DFT results

compound; symmetry; case; theory; remark; result
Nd2Ti2O5S2; I4/mmm; Ti vacancy, in the growth that favours it most; r2SCAN with HSE06 band edges; -; "formation energy in the 0 charge state with the Fermi level at the valence band maximum 6.33 eV; formation energy in the -4 charge state with the Fermi level at the valence band maximum 7.63 eV"
Ag2 Au2 Pd1; P-1, No. 2; -; r2SCAN; -; "Vzz(Pd) 1.55 ×10²¹ V/m²; ηQ(Pd) 0.50; size of the Pd NMR quadrupolar coupling CQ 24.8 MHz; max. NQR freq. (Pd) 7.12 MHz"
Cu1 O1 Sc2; R3m, No. 160; -3% biaxial strain in the (0001) plane; PBEsol; without LO-TO splitting; highest phonon wavenumber at q = 0 (without LO–TO splitting) 418 cm^-1
rhombohedral LaAlO3; R-3c; N on O's site next to Sr on La's site; HSE06; N_O–Sr_La(+5) may not be converged; total magnetization for charge state q = +5 1 μB
Fe2 Ge3 Mn3; P63/mcm, No. 193; -; r2SCAN; -; "pressure coefficient of the highest-frequency mode 5.7 cm-1/GPa; −d ln ω_max/d ln V 2.07; minimum mode Grüneisen parameter for frequencies at or above 50 cm-1 0.91; volumetric elastic modulus 116 GPa"
Na2 O6 Ru1 Sc2; C2/m, No. 12; -; r2SCAN; -; "energy above the convex hull 51 meV/atom; E_coh 5.59 eV per atom; calculated density 4.05 g cm⁻³"
(11-20)-oriented ordered SrTe0.25Se0.75 surface; R3m, No. 160; -; r2SCAN+rVV10; -; VBM depth below vacuum 4.81 eV
C1 Mn2; I4/mcm, No. 140; -; r2SCAN; -; total magnetic moment per atom 1.10 μB/atom
Co2 Ni1 Pt1; Pmma, No. 51; -; r2SCAN+SOC; -; μ_orb of Ni (spins ∥ b) 0.037 μB
cubic ZnS (110)/Y3TaO7 (100) junction; -; -; r2SCAN+rVV10; -; "work per unit area to separate the interface into two free surfaces 0.844 J/m²; minimum interfacial distance 1.92 Å; interface dipole barrier 1.79 eV"
TiNbMnCo; P4mm; -; r2SCAN; -; "Vzz(Ti) 0.19 ×10²¹ V/m²; ηQ(Ti) 0.00; size of the Ti NMR quadrupolar coupling CQ 1.13 MHz; max. NQR freq. (Ti) 0.241 MHz; Vzz(Nb) 2.48 ×10²¹ V/m²; ηQ(Nb) 0.00"
Rb2TeO4 (rubidium tellurate); I4/mmm, No. 139; -; mBEEF; -; ΔHf -1.57 eV per atom